Computed values

At the r²SCAN level, hexagonal SrLa$_3$Rh in No. 194 shows a field gradient Vzz (Sr) of 0.34 ×10²¹ V/m², a field gradient's asymmetry (Sr) of 0.00, a quadrupole coupling size (Sr) of 2.50 MHz, a highest NQR line (Sr) of 0.417 MHz, a field gradient Vzz (La) of -6.83 ×10²¹ V/m² and a field gradient's asymmetry (La) of 0.05.
At the r²SCAN level, tetragonal Ag$_2$RhGa in No. 123 shows a field gradient Vzz (Ag) of 8.06 ×10²¹ V/m², a field gradient's asymmetry (Ag) of 0.65, a field gradient Vzz (Rh) of -7.33 ×10²¹ V/m², a field gradient's asymmetry (Rh) of 0.00, a field gradient Vzz (Ga) of 6.08 ×10²¹ V/m² and a field gradient's asymmetry (Ga) of 0.00.